{"formula": "barium zinc phosphide BaZn2P2", "sg": "P-3m1, no. 164", "xc": "r2SCAN", "conventional cell volume [Å³]": 110.5, "number of atoms in the cell": 5}
{"formula": "Ti-Ag-Al compound TiAgAl2", "sg": "I-4m2, no. 119", "xc": "SevenNet-0 (machine-learned potential)", "unit cell volume [Å³]": 131.7, "number of formula units Z": 2, "volume per atom [Å³]": 16.46}
{"formula": "B4 magnesium sulphide", "xc": "PBEsol", "unit cell volume [Å³]": 90.09, "number of formula units Z": 2}
{"formula": "MgCd2STe2", "sg": "C2, no. 5", "xc": "PET-OMAD-S (machine-learned potential)", "unit cell volume [Å³]": 324.1, "number of formula units Z": 2, "volume per atom [Å³]": 27.01}